Simulation summary

We ran r2SCAN+rVV10 on Rb4PdSbCl12 in P4/mmm, tetragonal and found that its number of 5p electrons per antimony atom in filled states is 2.1, its number of 3p electrons per chlorine atom in filled states is 5.5 and its centroid of the occupied Cl 3p PDOS (EF = 0) is -3.12 eV. We ran DFT-r2SCAN on Hg6Si2O7 in C2/m, monoclinic and found that its asymmetry parameter η of the Si EFG tensor is 0.53. When Bi2ZnVO6 in Cm, monoclinic is calculated with DFT-HSE06, the max abs(m) in V atomic spheres is 0.72 μB. We ran r2SCAN+rVV10 on ordered Sb2Se2.625S0.375 in P-1, triclinic and found that its cell volume per atom is 28 Å³/atom. When Rb6ZnBr8 in R-3 is calculated with r2SCAN+rVV10 shifted to the HSE06 gap, the refractive index n (λ → ∞) is 1.70, the high-frequency relative permittivity is 2.88, the refractive index n (λ = 589 nm) is 1.73, the Δn (long-wavelength limit) is 0.001, the double refraction for 589 nm light is 0.001 and the constringence is 33. We ran r2SCAN+rVV10 on mercury(II) hydroxide nitrate in P2_1/c, monoclinic and found that its me* (DOS) is 0.67 m_0, its conduction band effective density of states Nc at 300 K is 1.4e+19 cm^-3, its energy separation to the next conduction band is 1.18 eV, its hole effective mass mp* is 8.9 m_0, its density-of-states mass md* for holes is 15 m_0 and its VB effective density of states at 300 K is 1.4e+21 cm^-3. We ran DFT-r2SCAN on Nb2V4W5 in P-1, triclinic and found that its Vzz(Nb) is -5.42 ×10²¹ V/m², its asymmetry parameter η of the Nb EFG tensor is 0.39, its absolute value of eQV_zz/h at the niobium nucleus is 42.0 MHz and its position of the highest-frequency peak in the niobium NQR spectrum is 6.90 MHz. When Cu3Mn5Cl16 in Cm, monoclinic is calculated with r2SCAN+U, the formation energy per atom is -1.3 eV/atom. We ran SCAN on Ni2AgIn in P4/mmm, tetragonal (remark: doubtful) and found that its ⟨vF⟩ is 4.585 10⁵ m/s. When Sc10In3Te3 in P-62m, hexagonal is calculated with DFT-r2SCAN, the Fermi-level density of states g(EF) in the presence of SOC is 0.49 per eV per atom. When Rb2AgMg2F7 in I4/mmm, tetragonal is calculated with DFT-r2SCAN, the convex hull distance ΔE_hull is 33 meV per atom, the cohesive energy Ec is 4.27 eV/atom and the mass density is 4.44 g/cm^3. We ran SevenNet-l3i5 (machine-learned potential) on Sc2ZnIn in P4/mmm, tetragonal (+4.5% shear strain between [100] and [001]) and found that its lowest optical-branch frequency at the BZ center (negative for an imaginary mode) is 74.39 cm⁻¹. We ran DFT-r2SCAN on SrHfV2MoO11 in Cc, monoclinic and found that its formation energy per atom is -2.8 eV/atom. When 121Sb Mössbauer spectroscopy of Sc2SbTe in P4/mmm, tetragonal is calculated with r2SCAN+rVV10, the Sb isomer shift δ (vs. InSb) is 1.55 mm/s. When a vacancy on the S sublattice in spinel magnesium indium sulfide is calculated with DFT-HSE06 (remark: further charges may be stable), the (0/2+) thermodynamic transition level above the valence band edge is 2.04 eV and the (0/2+) thermodynamic transition level below the conduction band edge is 0.71 eV. When La2AgSi in Amm2, orthorhombic is calculated with DFT-r2SCAN, the magnetic moment per atom is 0.2 μB/atom.